First-principles data

Task: estimate the r²SCAN with HSE06 band edges result for an Ag-on-Zn antisite (AgZn) in GaZn₃AgS₅ [P1] (at (0.01, 0.79, 0.41) on Wyckoff site 1a, growth optimized to form this defect) (remark: further charges may be stable).
Answer: formation energy with Fermi level in mid gap 0.00 eV

Task: estimate the r²SCAN+rVV10 result for NbNaCs₂Se₄ [Fddd].
Answer: net moment 0.00 μB per atom

Q: What does r²SCAN+rVV10 give for PbAg₃Cl₈ [Cm]?
A: The volume is 25.2 Å³ per atom.

Q: What does r2SCAN give for CuPtLa₂Ge₂ [P-6m2]?
A: The computed band gap with spin-orbit coupling is 0.00 eV.

Q: What does r2SCAN give for Ba2PtGa5 [Cmcm]?
A: The electrons per atom (filled shells, Ga 4p) is 2.2 and the band centre from the Fermi level (filled shells, Ga 4p) is -2.76 eV.

Task: estimate the r2SCAN result for Rb₄B₉S₉ [P-1].
Answer: energy above hull 0.0 meV/atom, cohesive energy 4.76 eV/atom and density 2.43 g/cm³

Task: estimate the r²SCAN+rVV10 result for beta-strontium hafnium sulfide (partner: Ag(111), face: (0 1 0)).
Answer: work of adhesion to Ag(111) by r2SCAN+rVV10 1.05 J/m² and wetting ratio with Ag(111) by r2SCAN+rVV10 0.45

Q: What does strained cells' stresses (r²SCAN+rVV10) give for ordered SnAs₁.₅P₀.₅ [Cm] (temperature: 900, bands: hse06, carriers: holes, doping: 19)?
A: The longitudinal modulus, as AMSET was given it is 64 GPa.

Q: What does r2SCAN give for Fe₇Mn [Fm-3m] (remark: doubtful: two programs disagree under PBEsol)?
A: The volume is 12.5 Å³ per atom.

Task: estimate the r²SCAN+SOC result for Ac2SF4 [R-3m].
Answer: valence spin splitting 0.00 meV, valence spin splitting coefficient α 0.00 eV Å, conduction spin splitting 0.00 meV and conduction spin splitting coefficient α 0.00 eV Å

Task: estimate the r2SCAN result for ordered Mg₀.₂₅Zn₀.₇₅S [I-42m].
Answer: bulk modulus 73 GPa

Q: What does r²SCAN+U give for the (101) surface of Fe₃YBa₂O₈ [P4/mmm] (terminated by half a layer of O over O and BaFe)?
A: The surface energy is 1.13 J/m².